Simulation summary

Task: estimate the r2SCAN result for Ca2ZnF6 (P21/c).
Answer: hole mass (normal to the ab plane) 31 m_e

Q: What does r2SCAN give for AuGa (Cmcm)?
A: The electrons per atom (filled shells, Au 5d) is 9.6, the band centre from the Fermi level (filled shells, Au 5d) is -4.96 eV, the electrons per atom (filled shells, Ga 4s) is 1.3, the band centre from the Fermi level (filled shells, Ga 4s) is -6.16 eV, the electrons per atom (filled shells, Ga 4p) is 2.1 and the band centre from the Fermi level (filled shells, Ga 4p) is -3.99 eV.